First-principles data

La2Co2In (Pbam) by r²SCAN → N_5d(E_F) of La in states/(eV·La atom) 0.55, N_4f(E_F) of La in states/(eV·La atom) 0.084, N_3d(E_F) of Co in states/(eV·Co atom) 0.59, N_5s(E_F) of In in states/(eV·In atom) 0.024, N_5p(E_F) of In in states/(eV·In atom) 0.59